Calculated properties

r²SCAN+U predicts that triclinic SmMnSe2O6Cl (P-1) has an isochoric heat capacity CV at T = 50 K of 52 J/(mol K), an isochoric heat capacity CV at T = 100 K of 117 J/(mol K), an isochoric heat capacity CV at T = 200 K of 184 J/(mol K), an isochoric heat capacity CV at T = 298 K of 218 J/(mol K), an isochoric heat capacity CV at T = 600 K of 255 J/(mol K) and an isochoric heat capacity CV at T = 1000 K of 267 J/(mol K).
r²SCAN predicts that spinel Cr2HgS4 has an isochoric heat capacity CV at T = 50 K of 33.6 J/(mol K), an isochoric heat capacity CV at T = 100 K of 79.8 J/(mol K), an isochoric heat capacity CV at T = 200 K of 135.8 J/(mol K), an isochoric heat capacity CV at T = 298 K of 155.4 J/(mol K), an isochoric heat capacity CV at T = 600 K of 169.4 J/(mol K) and an isochoric heat capacity CV at T = 1000 K of 172.9 J/(mol K).